{"compound": "YCu3As2", "space_group": "P-3m1", "method": "r²SCAN", "volume of the unit cell (Z = 1) [Å³]": 97.25, "volume per atom [Å³]": 16.21}